r2SCAN meta-GGA predicts that Ca5Ge4 (space group C2/m) has an E_above_hull of 30 meV/atom, a cohesion energy of 3.60 eV atom⁻¹, a N(EF) of 0.27 per eV per atom, a bare Sommerfeld coefficient of 5.76 mJ/(mol K²) and a theoretical density of 3.53 g/cm^3.
r2SCAN meta-GGA gives Co4RhGa5 (space group P4/mmm) an E_above_hull of 4 meV/atom, a cohesion energy of 4.15 eV atom⁻¹, a N(EF) of 0.27 per eV per atom, a bare Sommerfeld coefficient of 6.5 mJ/(mol K²) and a theoretical density of 9.48 g/cm^3.
r2SCAN meta-GGA predicts that Tl5Na3 (space group I4/mmm) has an E_above_hull of 29 meV/atom, a cohesion energy of 1.82 eV atom⁻¹, a N(EF) of 0.45 per eV per atom, a bare Sommerfeld coefficient of 8.48 mJ/(mol K²), a theoretical density of 8.17 g/cm^3 and an energy of formation including the spin-orbit interaction of -0.151 eV atom⁻¹.
PBEsol+DMFT at 600 K with a fixed double counting gives In5NiV2 (space group P4/mbm) (double counting: fixed, bands: pbesol, kelvin: 600) a DMFT magnetic-ion character of the band-edge states (lesser of the two edge values, 0 if there is no gap or a broad band defines it) of 0.00 % and an electronic heat capacity coefficient by DMFT of 59.2 mJ/(mol K²).
PET-OMat, harmonic, at constant volume, on a structure that the potential relaxed and DFT didn't predicts that Co3Mg3Sc2 (space group R-3m) has a harmonic phonon heat capacity at 298 K calculated with a machine-learned potential of 186.4 J/(mol K).
r2SCAN meta-GGA predicts that AuSiP (space group R3m) has a heat capacity Cv at 50 K of 22.2 J/(mol K), a heat capacity Cv at 100 K of 35.1 J/(mol K), a heat capacity Cv at 200 K of 54.0 J/(mol K), a heat capacity Cv at 298 K of 63.3 J/(mol K), a heat capacity Cv at 600 K of 71.4 J/(mol K) and a heat capacity Cv at 1000 K of 73.5 J/(mol K).
a learned potential, harmonic, on a structure that the potential relaxed and DFT didn't gives Rb2(NH2)Cl (space group P21/m) an upper-to-lower edge frequency ratio of the lowest phonon band gap (machine-learning potential, 1 if no gap) of 1.65, a zero-point energy from a machine-learned potential of 115.9 meV/atom and a MLIP vibrational entropy S_vib at 298 K of 185.4 J/(mol K).
r2SCAN+U+rVV10 predicts that FeAg2K3Cl9 (space group C2/m) has an E_above_hull of 21 meV/atom, a N(EF) of 0.12 per eV per atom, a bare Sommerfeld coefficient of 4.3 mJ/(mol K²) and a theoretical density of 3.14 g/cm^3.
r2SCAN meta-GGA predicts that Sn2PtFeNb2 (space group I-42d) has a vibrational entropy S_vib at T = 50 K of 15.0 J/(mol K), a vibrational entropy S_vib at T = 100 K of 57.6 J/(mol K), a vibrational entropy S_vib at T = 200 K of 135.6 J/(mol K), a vibrational entropy S_vib at T = 298 K of 189.6 J/(mol K), a vibrational entropy S_vib at T = 600 K of 290.4 J/(mol K) and a vibrational entropy S_vib at T = 1000 K of 366.0 J/(mol K).
r2SCAN meta-GGA gives AlGaPtSc (space group Amm2) an E_above_hull of 28 meV/atom, a cohesion energy of 5.04 eV atom⁻¹, a N(EF) of 0.35 per eV per atom, a bare Sommerfeld coefficient of 3.28 mJ/(mol K²), a theoretical density of 8.20 g/cm^3 and an energy of formation including the spin-orbit interaction of -0.997 eV atom⁻¹.
r2SCAN+rVV10 predicts that NaMn(SCN)3·3H2O (space group P-3) has a heat capacity Cv at 50 K of 80 J/(mol K), a heat capacity Cv at 100 K of 172 J/(mol K), a heat capacity Cv at 200 K of 274 J/(mol K), a heat capacity Cv at 298 K of 324 J/(mol K), a heat capacity Cv at 600 K of 388 J/(mol K) and a heat capacity Cv at 1000 K of 426 J/(mol K).
r2SCAN+rVV10 gives BiOF (space group Pnma) a heat capacity Cv at 50 K of 18.9 J/(mol K), a heat capacity Cv at 100 K of 38.4 J/(mol K), a heat capacity Cv at 200 K of 57.9 J/(mol K), a heat capacity Cv at 298 K of 65.7 J/(mol K), a heat capacity Cv at 600 K of 72.3 J/(mol K) and a heat capacity Cv at 1000 K of 73.8 J/(mol K).
PBEsol+DMFT gives AuNi (space group Pm-3m) (constrained to the PdAu lattice) a Sommerfeld coefficient γ of 35.26 mJ/(mol K²).
r2SCAN meta-GGA predicts that Sm5Si3C (space group P63/mcm) has a N(EF) of 0.85 per eV per atom, a bare Sommerfeld coefficient of 18.09 mJ/(mol K²) and a theoretical density of 6.53 g/cm^3.
r2SCAN+rVV10 predicts that amorphous Si70Y16B14 oxide (remark: a learned potential made the glass) has a phonon entropy at 300 K of 1.83 k_B per atom and a zero-point vibrational energy of 101 meV/atom.
r2SCAN meta-GGA predicts that Rh6Sc2B (space group Fm-3m) has an E_above_hull of 0.0 meV/atom, a cohesion energy of 6.02 eV atom⁻¹, a N(EF) of 0.59 per eV per atom, a bare Sommerfeld coefficient of 12.51 mJ/(mol K²) and a theoretical density of 9.44 g/cm^3.